First-principles data

Task: estimate the r2SCAN+U result for GeV2O6 (space group P-1).
Answer: volume of the unit cell (9 atoms) 93.06 Å³

Task: estimate the DFT-r2SCAN result for SrMgSi (space group P42/mmc).
Answer: unit cell volume (Z = 2) 180.1 Å³

Task: estimate the DFT-PBE result for TlGaBi2 (space group P3m1).
Answer: cell volume V (Z = 1) 152.3 Å³ and volume per atom 38.07 Å³

Q: What does DFT-PBE give for GaAlP<sub>2</sub> (space group R3m)?
A: The unit-cell volume (hexagonal axes) is 250.3 Å³ and the number of formula units Z is 3.

Task: estimate the DFT-PBEsol result for hexagonal CuNi2LiB2 (space group P6222, no. 180).
Answer: unit-cell volume (18 atoms) 173.3 Å³

Task: estimate the r2SCAN+U result for Mg<sub>2</sub>FeNb<sub>2</sub>O<sub>8</sub> (space group C2/c).
Answer: unit cell volume 584.0 Å³ and number of atoms in the cell 52

Task: estimate the MACE-MPA-0 (machine-learned potential) result for CoNiSi<sub>4</sub> (space group R-3m).
Answer: unit cell volume (hexagonal axes, Z = 3) 236.5 Å³

Q: What does SevenNet-l3i5+D3(BJ) (machine-learned potential) give for low cristobalite (silicon dioxide)?
A: The unit cell volume is 167.5 Å³ and the number of atoms in the cell is 12.